[r²SCAN] Nb-V-Ir compound NbV4Ir5 in P4/mmm, no. 123: bulk modulus B = 275 GPa
[HSE06] EuTaO4 (europium tantalum oxide) in P2/c, no. 13: calculated E_gap = 3.5 eV
[HSE06 + SOC] CuP2 (copper phosphide) in P21/c, no. 14, p-type carriers: Seebeck coefficient S at T = 900 K and doping concentration 1e+18 cm⁻³ = 724 uV/K, Seebeck coefficient S at T = 900 K and doping concentration 1e+19 cm⁻³ = 527 uV/K, Seebeck coefficient S at T = 900 K and doping concentration 1e+20 cm⁻³ = 330 uV/K, Seebeck coefficient S at T = 900 K and doping concentration 1e+21 cm⁻³ = 142 uV/K
[r²SCAN] GaAs (gallium arsenide), In_Ga-Cu_Ga: energy of the lowest-lying structure found with net charge -2 and pair distance 5.67 Å, referenced to the closest pair = -0.01 eV
[r2SCAN+rVV10] SrAl2Cl8 in I41/acd: closest Al–Cl contact distance = 2.14 Å, closest Sr–Cl contact distance = 3.00 Å
[r2SCAN+U] MnNbP2O8 in P21/m, no. 11: net magnetic moment μ = 0.3 Bohr magnetons per atom
[r²SCAN] La-Ni-Al compound LaNi4Al8 in I4/mmm, no. 139: Im ε_inter at ħω = 3 eV = 17, Im ε_inter at ħω = 5 eV = 11
[r2SCAN+rVV10] C10H12O2S4W in P-1, no. 2: EFG V_zz (W) = -36.3 ×10²¹ V/m², EFG asymmetry (W) = 0.29
[r²SCAN] Cr3B4 (chromium boride) in Immm, no. 71 (remark: without LO-TO splitting): highest phonon wavenumber at q = 0 (without LO–TO splitting) = 928 1/cm
[r²SCAN] RuP4 (ruthenium phosphide) in P41212, no. 92, temperature: 600, grain: 50: largest eigenvalue of κ_lat (r2SCAN, phonon BTE, T = 600 K) = 7.55 W m-1 K-1, average LTC at 600 K excluding isotope scattering, from r2SCAN Boltzmann transport calculations = 7.56 W m-1 K-1, proportion of heat-carrying phonon scattering due to four-phonon interactions in an r2SCAN BTE calculation at 600 K = 7.0 %, Λ_50 at 600 K (phonon BTE, r2SCAN) = 38.7 nm, lattice thermal conductivity along the a axis at 600 K from the Boltzmann transport equation with r2SCAN = 7.55 W m-1 K-1, r2SCAN lattice thermal conductivity κ_L in the b direction at 600 K from the phonon Boltzmann equation = 7.55 W m-1 K-1
[PBEsol] SnCdAg2S3Se in Cm, no. 8: heat of formation = -0.3 eV per atom
[r2SCAN and HSE06] Gd2BaSi3O10 in P21/m, no. 11: high-frequency relative permittivity = 3.00, ionic contribution to the dielectric constant = 7.60, refractive index = 1.73, Δn = 0.026, R (below E_g) = 0.072, electronic polarisability = 21.2 Å³ per formula unit
[r²SCAN] ScRhInAl4 in P4/mmm: volume per atom = 18 Å^3/atom
[r²SCAN] Tb-Pd-Sn compound TbPdSn in Pnma, no. 62 (remark: metallic, and in good metals electrons carry most of the heat): electronic thermal conductivity κ_e at 300 K estimated using the Wiedemann-Franz law = 18 W m-1 K-1, Pugh's ratio B/G = 2.46, longitudinal speed of sound = 4.02 km s⁻¹, transverse speed of sound = 2.06 km s⁻¹, mean sound speed = 2.31 km s⁻¹, Debye temp. = 245 K, minimum phonon thermal conductivity = 0.58 W m-1 K-1
[PBEsol] ordered Sc0.5In0.25Al0.25N in P3m1, no. 156, at 12 GPa: calculated minimum direct band gap = 1.153 eV
[r²SCAN] Zr2GaSb3 (zirconium gallium antimonide) in P-4m2, no. 115: absorption cross section per unit volume of a small sphere in water from 400 to 700 nm = 8.6 μm²/μm³, absorption cross section per unit volume of a small sphere in water from 700 to 1350 nm = 5.8 μm²/μm³
[r²SCAN] Sc-Ru-Sn compound ScRu4Sn6 in I-42m, no. 121: DOS at the Fermi level = 0.65 per eV per atom
[r²SCAN] K-Hg compound K2Hg7 in P-3m1, no. 164, (0001) surface, outermost layer a half-occupied layer of Hg, subsurface K: surface relaxation Δz of the outer Hg atoms (relative to the slab center, outward positive) = -0.20 Å
[r2SCAN + SOC] BiInTe2 in R3m, electrons (remark: The undoped crystal's own electrons and holes change the coefficient by 10 μV/K or more up to 10²⁰ per cm³ at 300 K, up to 10²⁰ at 600 K and up to 10²⁰ at 900 K, and the second set's often at heavier doping and lower temperature too. Those values, of which some even have their sign reversed, hang on the overlap, and on giving electrons and holes the same relaxation time. r2SCAN can close a real gap. HSE06 gives these bands no gap): maximum power factor per unit relaxation time (PF/τ) for Seebeck magnitudes ≥ 100 μV/K at 600 K = 46 ×10¹⁰ W/(m K² s)
[r²SCAN] Ta-Nb-Ru compound Ta2NbRu3 in P4/mmm, no. 123: EFG V_zz (Ta) = 7.01 ×10²¹ V/m², EFG asymmetry (Ta) = 0.00, size of the Ta NMR quadrupolar coupling C_Q = 537 MHz, highest NQR transition frequency for Ta = 115 MHz, EFG V_zz (Nb) = -1.59 ×10²¹ V/m², EFG asymmetry (Nb) = 0.00
[r²SCAN] Ti-Ir-Pt-Zn compound TiIrPtZn in F-43m, no. 216: electronic density of states N(E_F) with SO coupling = 0.73 per eV per atom, cohesive energy with SOC = 5.15 eV per atom
[r²SCAN] Ce2CaS2F4 in I4/mmm, no. 139: Ce local moment = 0.96 μ_B
[r²SCAN] Au-In-Sn compound Au3InSn3 in R-3, no. 148: DOS at the Fermi level = 0.37 per eV per atom
[r2SCAN+rVV10] ordered Mg0.5Zn0.5SnAs2 in I-4, no. 82: Mg phonon band center = 254 1/cm, Zn phonon band center = 142 1/cm, Sn phonon band center = 135 1/cm, As phonon band center = 167 1/cm
[r²SCAN] ZnPrSbO in P4/nmm, no. 129: energy separation between the two highest valence bands = 0.00 eV
[r²SCAN] K3Li2PtF9 (potassium lithium platinum fluoride) in P-3m1, no. 164: formation energy relative to the convex hull = 22 meV atom⁻¹, atomization energy per atom = 3.93 eV per atom, D_calc = 4.05 g/cm³, formation energy E_f calculated with spin–orbit coupling (SOC) = -2.653 eV per atom
[r²SCAN] β-Mn-type Co2Mo3N: ω_p = 1.70 eV, Fermi-surface rms average of v_F = 1.42 ×10⁵ m/s, product of electrical resistivity ρ and carrier mean free path λ = 27.0 ×10⁻¹⁶ Ω m², spin polarisation of the current = -10 %
[r²SCAN] Pt-Al compound PtAl3 in Cmcm, no. 63: DOS near E_F (about ±0.2 eV) = 0.254 states/eV per atom
[r2SCAN+rVV10] N2TeSe2 in C2/m: a-axis electron effective mass = 0.14 mₑ, electron effective mass along b = 0.14 mₑ
[HSE06] BiRhTe (bismuth rhodium telluride) in P213, no. 198, temperature: 300: largest eigenvalue of the κ_l tensor at 300 K (HSE06 + BTE) = 11.74 W m-1 K-1, isotopically pure mean κ_L at 300 K (HSE06, BTE) = 11.90 W m-1 K-1, proportion of heat-carrying phonon scattering due to 4-phonon interactions at 300 K (Peierls-Boltzmann equation, HSE06 hybrid functional) = 2.9 %, phonon mean free path at 50% cumulative lattice thermal conductivity at 300 K (BTE, HSE06) = 133.5 nm, κ_L along a at 300 K (HSE06, BTE) = 11.74 W m-1 K-1, κ_L along b at 300 K (BTE, HSE06) = 11.74 W m-1 K-1
[r²SCAN] LaYRu2Si4 (lanthanum yttrium ruthenium silicide) in Pm, no. 6: average QTAIM charge of La = 1.46 e, average QTAIM charge of Y = 1.70 e, average QTAIM charge of Ru = -1.29 e, average QTAIM charge of Si = -0.14 e
[r²SCAN] SrYGa4 in F-43m: volume per atom = 21 Å^3/atom